Q: What does r²SCAN give for Pb3ZrS2 (P-3m1)?
A: The total spin moment is 0.00 μB per formula unit.

Task: estimate the rSCAN result for NaTlMnH6 (F-43m) (remark: not the ground state).
Answer: total spin moment 3.00 μB per formula unit

Task: estimate the r²SCAN result for ZrVFe (Amm2).
Answer: total spin moment 0.00 μB per formula unit

Task: estimate the PBEsol result for CoBi2FeO6 (C2/m) (remark: doubtful; another spin order may be lower).
Answer: total spin moment 4.2 μB per formula unit

Q: What does r²SCAN give for the zirconium carbide Zr₃C₂ (R-3m)?
A: The total spin moment is 0.00 μB per formula unit.

Q: What does r2SCAN+rVV10 give for Cu2SnTaTe5 (P-4)?
A: The total spin moment is 0.00 μB per formula unit.

Task: estimate the GAM result for the potassium manganese mercury chloride K₂MnHgCl₆ (P-1) (remark: not the ground state).
Answer: total spin moment 5.0 μB per formula unit

Task: estimate the r2SCAN+rVV10 result for LiCuAsP₃ (Pc).
Answer: total spin moment 0.00 μB per formula unit

Task: estimate the r2SCAN+U result for BaLaFe2O6 (P4/mmm).
Answer: total spin moment 0.00 μB per formula unit

Task: estimate the r2SCAN+U result for double perovskite bismuth nickel manganese oxide (P2₁/c).
Answer: total spin moment 5.0 μB per formula unit

Task: estimate the r2SCAN+rVV10 result for the zirconium tungsten oxide Zr₂WO₇ (P1).
Answer: total spin moment 0.00 μB per formula unit

Q: What does r²SCAN give for Cs2LiInF6 (Fm-3m)?
A: The total spin moment is 0.00 μB per formula unit.